OFR2 run on SnV4N2O (space group P-6m2) finished: formation energy = -1.13 eV per atom
HSE06 run on Ca4MgTe4S (space group Immm) finished: formation energy = -1.72 eV per atom
r²SCAN run on TlHg3Ba4 (space group I4/mmm) finished: formation energy = -0.58 eV per atom
HSE06 run on ordered Ba0.5Sr0.5TiO3 (space group C2/c) finished: formation energy = -3.21 eV per atom
r2SCAN+rVV10 run on TlCeTeS (space group R3m) finished: formation energy = -1.45 eV per atom
PET-OMat-S (machine-learned potential) run on Pd3Pt3Cu2 (space group Immm) finished: formation energy = -0.09 eV per atom
LDA run on SnCd3Se4 (space group I-42m) (remark: doubtful: it includes the strain energy of another functional's geometry) finished: formation energy = -0.38 eV per atom
PET-MAD-S 1.6 (machine-learned potential) run on NaLiLaYTe4 (space group P2/m) finished: formation energy = -1.61 eV per atom
r2SCANh run on Bi2Ti2O7 (bismuth pyrotitanate) (space group Cc) finished: formation energy = -2.42 eV per atom
r²SCAN run on ZnSrBa2 (space group P4mm) finished: formation energy = -0.09 eV per atom
r2SCAN+rVV10 run on IrScBiO6 (space group Pna21) finished: formation energy = -1.79 eV per atom
r²SCAN run on Al4Ni2HfSc (space group Amm2) finished: formation energy = -0.67 eV per atom